First-principles data

SnCu2I4 (C2/m, no. 12) was studied in r²SCAN+rVV10, where its m*e (∥ layers) equals 0.39 m₀, its electron DOS mass mde equals 0.92 m₀, its effective density of states in the conduction band at 300 K equals 2.2e+19 cm⁻³, its spacing of the two lowest CBs equals 0.24 eV, its hole eff. mass equals 1.1 m₀ and its in-plane mh* equals 1.2 m₀.
Within r²SCAN+rVV10, PaSe2BrCl (P-1) is found to have a m*e (∥ layers) of 1.9 m₀, an electron DOS mass mde of 2.8 m₀, an effective density of states in the conduction band at 300 K of 1.2e+20 cm⁻³, an energy offset of the next same-spin conduction band of 0.19 eV, an absolute energy difference between the majority- and minority-spin conduction band edges of 0.37 eV and a hole eff. mass of 4.4 m₀.
Zr2HgBr4 (C2/m, no. 12) was studied in r²SCAN+rVV10, where its m*e (∥ layers) equals 0.65 m₀, its electron DOS mass mde equals 3.1 m₀, its effective density of states in the conduction band at 300 K equals 1.4e+20 cm⁻³, its spacing of the two lowest CBs equals 0.71 eV, its hole eff. mass equals 1.1 m₀ and its in-plane mh* equals 0.94 m₀.
CrHoBr6 (C2, no. 5) was studied in r²SCAN+U+rVV10, where its m*e (∥ layers) equals 4.8 m₀, its electron DOS mass mde equals 3.3 m₀, its effective density of states in the conduction band at 300 K equals 1.5e+20 cm⁻³, its energy offset of the next same-spin conduction band equals 0.07 eV, its absolute energy difference between the majority- and minority-spin conduction band edges equals 1.42 eV and its hole eff. mass equals 2.6 m₀.